Computed values

r2SCAN with HSE06 band edges predicts that a Sr self-interstitial ($\mathrm{Sr_{i}}$) in α-SrSiO$_{3}$ (C2/c) (at the chemical potential limit most favorable to the defect) (remark: further charges may be stable) has a formation energy ΔE$_{f}$ with the Fermi level at the center of the bandgap of 0.04 eV. r2SCAN with HSE06 band edges predicts that a Zn-on-Be antisite defect ($\mathrm{Zn_{Be}}$) in Zn$_{3}$BeS$_{4}$ (I-42m) (at the chemical potential limit most favorable to the defect) has a formation energy ΔE$_{f}$ with the Fermi level at the center of the bandgap of 0.05 eV. r2SCAN with HSE06 band edges predicts that an O vacancy ($\mathrm{V_{O}}$) in M-type HoTaO$_{4}$ (8f (0.24, 0.47, 0.21), growth conditions giving the lowest defect formation energy) has a formation energy ΔE$_{f}$ with the Fermi level at the center of the bandgap of 0.13 eV. r2SCAN with HSE06 band edges gives P vacancy in InAlP2 (I-42d) (in the growth that favours it most) (remark: further charges may be stable) a formation energy ΔE$_{f}$ with the Fermi level at the center of the bandgap of 2.51 eV. r2SCAN with HSE06 band edges gives a Ca vacancy ($\mathrm{V_{Ca}}$) in CaAs$_{2}$O$_{6}$ (P-31m) (at the chemical potential limit most favorable to the defect) a formation energy ΔE$_{f}$ with the Fermi level at the center of the bandgap of 2.10 eV. r2SCAN with HSE06 band edges predicts that N replacing O ($\mathrm{N_{O}}$) in KLi$_{4}$NbO$_{5}$ (P-1) (most favourable growth environment for this defect, position 2i, (x, y, z) = (0.42, 0.71, 0.87)) (remark: further charges may be stable) has a formation energy ΔE$_{f}$ with the Fermi level at the center of the bandgap of 1.32 eV. r2SCAN with HSE06 band edges predicts that a La vacancy ($\mathrm{V_{La}}$) in LaTa$_{3}$O$_{9}$ (Pnma) (at the chemical potential limit most favorable to the defect) has a formation energy ΔE$_{f}$ with the Fermi level at the center of the bandgap of 1.98 eV. r2SCAN+rVV10 with HSE06 band edges gives a Se vacancy ($\mathrm{V_{Se}}$) in AgInP$_{2}$Se$_{6}$ (P-31c) (at the chemical potential limit most favorable to the defect) (remark: further charges may be stable) a formation energy ΔE$_{f}$ with the Fermi level at the center of the bandgap of 0.61 eV. r2SCAN+rVV10 with HSE06 band edges predicts that N replacing Te ($\mathrm{N_{Te}}$) in TlAgTe (Pnma) (at the chemical potential limit most favorable to the defect) (remark: further charges may be stable) has a formation energy ΔE$_{f}$ with the Fermi level at the center of the bandgap of 4.18 eV. r2SCAN with HSE06 band edges predicts that N replacing S ($\mathrm{N_{S}}$) in KSnPS$_{4}$ (P2$_{1}$/c) (4e position (0.13, 0.08, 0.93), grown under conditions most conducive to this defect) has a formation energy ΔE$_{f}$ with the Fermi level at the center of the bandgap of 1.50 eV. r2SCAN with HSE06 band edges gives H at an interstitial site ($\mathrm{H_{i}}$) in Ge$_{7}$Si$_{25}$ (P1) (at the chemical potential limit most favorable to the defect) a formation energy ΔE$_{f}$ with the Fermi level at the center of the bandgap of 2.16 eV. r2SCAN with HSE06 band edges predicts that a Ga-on-In antisite defect ($\mathrm{Ga_{In}}$) in In$_{3}$GaN$_{4}$ (Cm) (Wyckoff 2a, (x, y, z) = (0, 0, 0), μ$_{i}$ fixed by the compound's decomposition products) has a formation energy ΔE$_{f}$ with the Fermi level at the center of the bandgap of 0.01 eV. r2SCAN+rVV10 with HSE06 band edges predicts that H at an interstitial site ($\mathrm{H_{i}}$) in CsSCN (Pnma) (at the chemical potential limit most favorable to the defect) has a formation energy ΔE$_{f}$ with the Fermi level at the center of the bandgap of 2.20 eV. r2SCAN with HSE06 band edges gives interstitial O in Li4UO5 (I4/m) (in the growth that favours it most) a formation energy ΔE$_{f}$ with the Fermi level at the center of the bandgap of 2.37 eV. r2SCAN+rVV10 with HSE06 band edges gives Al replacing Te ($\mathrm{Al_{Te}}$) in TeO$_{2}$ (C2/c) (at the chemical potential limit most favorable to the defect) (remark: further charges may be stable) a formation energy ΔE$_{f}$ with the Fermi level at the center of the bandgap of 2.44 eV. r2SCAN with HSE06 band edges gives O replacing As ($\mathrm{O_{As}}$) in BeSiAsP (Cc) (at the chemical potential limit most favorable to the defect) a formation energy ΔE$_{f}$ with the Fermi level at the center of the bandgap of 3.24 eV.